Computed values

Mn5Si3 [P63/mcm] by PBEsol → average DOS within approximately ±0.4 eV of the Fermi level 1.169 states/eV per atom
NbTaLi2O6 [R3, No. 146] by DD-r2SCANH with spin-orbit coupling → computed band gap E_g 5.77 eV
AgSiF5 [C2/c, No. 15], (11-1) slab, Ag termination above F by r2SCAN → outward relaxation of surface Ag atoms relative to the slab center -0.31 Å
NbAlPb2O6 [Fm-3m, No. 225] by DD-r2SCANH with spin-orbit coupling → computed band gap E_g 3.81 eV
Cu3As [Pmmn, No. 59] by r2SCAN → computed band gap E_g 0.00 eV
Y2Ru5SiB2 [P4/mbm] by r2SCAN → Y 4d contribution to N(E_F) in states per eV per Y atom 0.28, Ru 4d contribution to N(E_F) in states per eV per Ru atom 1.13, Si 3p contribution to N(E_F) in states per eV per Si atom 0.17, B 2p contribution to N(E_F) in states per eV per B atom 0.14
MnCaF4 [C2/c, No. 15] by r2SCAN+U → 44 component of the elastic stiffness tensor in Voigt notation 26.8 GPa, 55 component of the elastic stiffness tensor in Voigt notation 45.2 GPa, 66 component of the elastic stiffness tensor in Voigt notation 30.7 GPa, 15 component of the elastic stiffness tensor in Voigt notation -1.4 GPa, 25 component of the elastic stiffness tensor in Voigt notation -3.9 GPa, 35 component of the elastic stiffness tensor in Voigt notation -4.5 GPa
K3As(10-10)/Zn2SnO4(011) [spinel (111)] by r2SCAN+rVV10 with HSE06 band edges → valence band offset E_v(K3As) − E_v(Zn2SnO4) 2.48 eV, conduction band offset E_c(K3As) − E_c(Zn2SnO4) 0.40 eV